Calculated properties

K3NbSe4 in No. 62 | r2SCAN+rVV10 | K 3p orbital occupancy per atom 6.0 | band center ε_3p − E_VBM of occupied K states -13.27 eV | Nb 4d orbital occupancy per atom 4.0 | Se 4p orbital occupancy per atom 4.8 | band center ε_4p − E_VBM of occupied Se states -1.52 eV
Pd5SbSe2 in I4/mmm | r2SCAN+rVV10 | Se 4p orbital occupancy per atom 4.3 | centroid of the occupied Se 4p PDOS (EF = 0) -3.81 eV
NbSiTi2 in No. 63 | DFT-r2SCAN | Ti 3d orbital occupancy per atom 2.9 | centroid of the occupied Ti 3d PDOS (EF = 0) -1.39 eV | Nb 4d orbital occupancy per atom 4.4 | centroid of the occupied Nb 4d PDOS (EF = 0) -1.68 eV | Si 3p orbital occupancy per atom 3.1 | centroid of the occupied Si 3p PDOS (EF = 0) -2.99 eV
Fr3AuSi4 in Pmmn | DFT-r2SCAN | Au 5d orbital occupancy per atom 9.7 | band center ε_5d − E_VBM of occupied Au states -4.38 eV | Si 3p orbital occupancy per atom 3.0 | band center ε_3p − E_VBM of occupied Si states -2.26 eV
O6Ra2UY in No. 87 | r2SCAN+U | O 2p orbital occupancy per atom 4.9 | band center ε_2p − E_VBM of occupied O states -2.76 eV
Mn2O(PO4) in Pnma | r2SCAN+U | Mn 3d orbital occupancy per atom 5.0 | band center ε_3d − E_VBM of occupied Mn states -3.02 eV | P 3p orbital occupancy per atom 1.0 | band center ε_3p − E_VBM of occupied P states -6.52 eV | O 2p orbital occupancy per atom 5.1 | band center ε_2p − E_VBM of occupied O states -4.09 eV
Ge4Hf4Ni in No. 12 | DFT-r2SCAN | Ge 4p orbital occupancy per atom 3.0 | centroid of the occupied Ge 4p PDOS (EF = 0) -3.96 eV
Co2PtS4 in No. 227 | DFT-r2SCAN | Co 3d orbital occupancy per atom 7.7 | centroid of the occupied Co 3d PDOS (EF = 0) -2.00 eV | Pt 5d orbital occupancy per atom 8.6 | centroid of the occupied Pt 5d PDOS (EF = 0) -3.52 eV | S 3p orbital occupancy per atom 4.4 | centroid of the occupied S 3p PDOS (EF = 0) -4.63 eV
LaRh3Sb2 in No. 12 | DFT-r2SCAN | Sb 5s orbital occupancy per atom 1.4 | centroid of the occupied Sb 5s PDOS (EF = 0) -10.33 eV | Sb 5p orbital occupancy per atom 3.2 | centroid of the occupied Sb 5p PDOS (EF = 0) -3.99 eV
Mg5Pt6Ti in No. 71 | DFT-r2SCAN | Ti 3d orbital occupancy per atom 2.8 | centroid of the occupied Ti 3d PDOS (EF = 0) -3.19 eV | Pt 5d orbital occupancy per atom 9.3 | centroid of the occupied Pt 5d PDOS (EF = 0) -3.75 eV
InSb2Te in No. 12 | r2SCAN+rVV10 | In 5s orbital occupancy per atom 1.4 | centroid of the occupied In 5s PDOS (EF = 0) -5.09 eV | In 5p orbital occupancy per atom 1.7 | Sb 5s orbital occupancy per atom 1.7 | centroid of the occupied Sb 5s PDOS (EF = 0) -9.25 eV | Sb 5p orbital occupancy per atom 3.2
AlCu2La in No. 194 | DFT-r2SCAN | Al 3p orbital occupancy per atom 2.7 | centroid of the occupied Al 3p PDOS (EF = 0) -2.52 eV
AgHfKS2Se in No. 11 | DFT-r2SCAN | K 3p orbital occupancy per atom 6.0 | band center ε_3p − E_VBM of occupied K states -14.33 eV | Ag 4d orbital occupancy per atom 9.8 | band center ε_4d − E_VBM of occupied Ag states -4.50 eV | Hf 5d orbital occupancy per atom 2.6 | Se 4p orbital occupancy per atom 4.8
Ba2K14O9 in No. 147 | DFT-r2SCAN | K 3p orbital occupancy per atom 6.0 | band center ε_3p − E_VBM of occupied K states -13.44 eV | Ba 5p orbital occupancy per atom 5.9 | band center ε_5p − E_VBM of occupied Ba states -10.72 eV | O 2p orbital occupancy per atom 5.4 | band center ε_2p − E_VBM of occupied O states -0.48 eV
C8H12MnN2O4S in No. 26 | r2SCAN+rVV10 | C 2p orbital occupancy per atom 2.8 | band center ε_2p − E_VBM of occupied C states -5.62 eV | O 2p orbital occupancy per atom 4.9 | band center ε_2p − E_VBM of occupied O states -4.86 eV | S 3p orbital occupancy per atom 1.2 | band center ε_3p − E_VBM of occupied S states -8.05 eV
Pt5SbSc in No. 123 | DFT-r2SCAN | Sc 3d orbital occupancy per atom 1.8 | centroid of the occupied Sc 3d PDOS (EF = 0) -3.47 eV | Pt 5d orbital occupancy per atom 9.0 | centroid of the occupied Pt 5d PDOS (EF = 0) -3.61 eV | Sb 5s orbital occupancy per atom 1.6 | centroid of the occupied Sb 5s PDOS (EF = 0) -10.90 eV
Gd2Mo2O7 in No. 88 | r2SCAN+U | O 2p orbital occupancy per atom 4.9 | band center ε_2p − E_VBM of occupied O states -4.03 eV
Zr6CN5 in C2/m | DFT-r2SCAN | Zr 4d orbital occupancy per atom 2.5 | centroid of the occupied Zr 4d PDOS (EF = 0) -4.21 eV | C 2p orbital occupancy per atom 3.3 | centroid of the occupied C 2p PDOS (EF = 0) -3.86 eV | N 2p orbital occupancy per atom 4.2 | centroid of the occupied N 2p PDOS (EF = 0) -5.12 eV
Bi2Ni4Sb2Zr3 in No. 121 | DFT-r2SCAN | Zr 4d orbital occupancy per atom 3.2 | band center ε_4d − E_VBM of occupied Zr states -2.19 eV | Ni 3d orbital occupancy per atom 8.9 | band center ε_3d − E_VBM of occupied Ni states -1.83 eV | Bi 6s orbital occupancy per atom 1.6 | band center ε_6s − E_VBM of occupied Bi states -11.35 eV
Sc6P2TeSe3 in C2/m | DFT-r2SCAN | Te 5p orbital occupancy per atom 4.6 | centroid of the occupied Te 5p PDOS (EF = 0) -4.40 eV | Se 4p orbital occupancy per atom 4.8 | centroid of the occupied Se 4p PDOS (EF = 0) -4.78 eV
Ta5TiW4 in No. 123 | DFT-r2SCAN | Ti 3d orbital occupancy per atom 2.9 | centroid of the occupied Ti 3d PDOS (EF = 0) -1.15 eV | Ta 5d orbital occupancy per atom 4.0 | centroid of the occupied Ta 5d PDOS (EF = 0) -2.03 eV | W 5d orbital occupancy per atom 5.0 | centroid of the occupied W 5d PDOS (EF = 0) -2.05 eV
Fr2Au2Tl in C2/c | DFT-r2SCAN | Au 5d orbital occupancy per atom 9.8 | centroid of the occupied Au 5d PDOS (EF = 0) -4.03 eV | Tl 6s orbital occupancy per atom 1.8 | centroid of the occupied Tl 6s PDOS (EF = 0) -6.36 eV | Tl 6p orbital occupancy per atom 1.9 | centroid of the occupied Tl 6p PDOS (EF = 0) -2.25 eV
Rb2SrF4 in Pbca | DFT-r2SCAN | Rb 4p orbital occupancy per atom 6.0 | band center ε_4p − E_VBM of occupied Rb states -7.22 eV | F 2p orbital occupancy per atom 5.8 | band center ε_2p − E_VBM of occupied F states -0.55 eV
Ag2CuF4 in Cmmm | r2SCAN+U | Ag 4d orbital occupancy per atom 9.9 | band center ε_4d − E_VBM of occupied Ag states -1.84 eV | Cu 3d orbital occupancy per atom 9.1 | band center ε_3d − E_VBM of occupied Cu states -5.25 eV | F 2p orbital occupancy per atom 5.7 | band center ε_2p − E_VBM of occupied F states -4.71 eV
P7Ta12 in No. 174 | DFT-r2SCAN | Ta 5d orbital occupancy per atom 4.2 | centroid of the occupied Ta 5d PDOS (EF = 0) -3.25 eV | P 3p orbital occupancy per atom 3.5 | centroid of the occupied P 3p PDOS (EF = 0) -5.47 eV
Ce3GaS6 in No. 36 | DFT-r2SCAN | S 3p orbital occupancy per atom 4.6 | band center ε_3p − E_VBM of occupied S states -3.27 eV
YSbAs2 in Pm | r2SCAN+rVV10 | Y 4d orbital occupancy per atom 1.8 | Sb 5s orbital occupancy per atom 1.8 | centroid of the occupied Sb 5s PDOS (EF = 0) -9.09 eV | Sb 5p orbital occupancy per atom 2.8 | As 4s orbital occupancy per atom 1.7 | centroid of the occupied As 4s PDOS (EF = 0) -10.86 eV
CsMoRbS4 in No. 11 | r2SCAN+rVV10 | Cs 5p orbital occupancy per atom 6.0 | band center ε_5p − E_VBM of occupied Cs states -7.26 eV | Rb 4p orbital occupancy per atom 6.0 | band center ε_4p − E_VBM of occupied Rb states -9.74 eV | Mo 4d orbital occupancy per atom 4.9 | S 3p orbital occupancy per atom 4.6
Ca3Ge2As4 in P21/c | DFT-r2SCAN | Ge 4s orbital occupancy per atom 1.3 | band center ε_4s − E_VBM of occupied Ge states -9.26 eV | Ge 4p orbital occupancy per atom 2.5 | As 4s orbital occupancy per atom 1.7 | band center ε_4s − E_VBM of occupied As states -10.21 eV | As 4p orbital occupancy per atom 4.3
C6H11N15O6 in P-1 | r2SCAN+rVV10 | N 2p orbital occupancy per atom 3.3 | band center ε_2p − E_VBM of occupied N states -5.42 eV
BiIn2Pd2 in No. 127 | DFT-r2SCAN | Bi 6s orbital occupancy per atom 1.8 | centroid of the occupied Bi 6s PDOS (EF = 0) -10.61 eV | Bi 6p orbital occupancy per atom 2.9 | centroid of the occupied Bi 6p PDOS (EF = 0) -3.37 eV
Cu3F12K2Rh in No. 2 | r2SCAN+U | K 3p orbital occupancy per atom 6.0 | band center ε_3p − E_VBM of occupied K states -11.37 eV | Cu 3d orbital occupancy per atom 9.1 | band center ε_3d − E_VBM of occupied Cu states -3.45 eV | Rh 4d orbital occupancy per atom 6.6 | band center ε_4d − E_VBM of occupied Rh states -3.20 eV